DFT results

VSiGe (P3112) was studied in PBEsol+DMFT, where its γ equals 7.122 mJ/(mol K²).